crystalline Ta3HfC4 electrode on amorphous ZrO2, with 7 O/nm² at the interface
functional: DFT (r2SCAN)
remark: a learned potential made the glass; this method failed its lab check
Φ_m,eff: 3.663 eV

largely disordered PtY electrode on amorphous HfO2
functional: DFT (r2SCAN)
remark: a learned potential made the glass; this method failed its lab check
Φ_m,eff: 3.437 eV

crystalline AgIr electrode on amorphous ZrO2, with 4.5 O/nm² at the interface
functional: DFT (r2SCAN)
remark: a learned potential made the glass; this method failed its lab check
Φ_m,eff: 5.490 eV

W3Ta electrode on amorphous ZrO2
functional: DFT (r2SCAN)
remark: a learned potential made the glass; this method failed a lab check: effective work function on HfO₂
Φ_m,eff: 3.948 eV

largely disordered Sc3Ni electrode on amorphous HfO2, with 4.5 O/nm² at the interface
functional: DFT (r2SCAN)
remark: a learned potential made the glass; this method failed its lab check
Φ_m,eff: 3.576 eV

Ti3Nb electrode on amorphous HfSiO4
functional: DFT (r2SCAN)
remark: a learned potential made the glass; this method failed a lab check: effective work function on HfO₂
Φ_m,eff: 4.010 eV

crystalline CrNb electrode on amorphous ZrO2, with 7 O/nm² at the interface
functional: DFT (r2SCAN)
remark: a learned potential made the glass; this method failed its lab check
Φ_m,eff: 4.050 eV

crystalline Ti3HfC4 electrode on amorphous HfSiO4, with 7 O/nm² at the interface
functional: DFT (r2SCAN)
remark: a learned potential made the glass; this method failed its lab check
Φ_m,eff: 3.948 eV

NbW electrode on amorphous HfSiO4
functional: DFT (r2SCAN)
remark: a learned potential made the glass; this method failed a lab check: effective work function on HfO₂
Φ_m,eff: 4.17 eV

Ru3Pt electrode on amorphous ZrO2
functional: DFT (r2SCAN)
remark: a learned potential made the glass; this method failed a lab check: effective work function on HfO₂
Φ_m,eff: 4.642 eV

crystalline ScTaN2 electrode on amorphous Al2O3, with 7 O/nm² at the interface
functional: DFT (r2SCAN)
remark: a learned potential made the glass; this method failed its lab check
Φ_m,eff: 5.144 eV

largely disordered HfIr electrode on amorphous Al2O3, with 2 O/nm² at the interface
functional: DFT (r2SCAN)
remark: a learned potential made the glass; this method failed its lab check
Φ_m,eff: 4.172 eV